Computed values

Crystal  Space group  System  Theory  μn (photodiode) [cm²/Vs]  Hole mobility in the photodiode [cm²/Vs]
Cd2Sn3O8  C2/m, No. 12  wavelength: 332, thickness: 2000, diameter: 80, bias: 5, gap: HSE06, bands: semilocal  AMSET (on r2SCAN's bands)  161.8  5.4
PdTeCl2  P-1  -  AMSET (on HSE06's bands)  27.0  4.9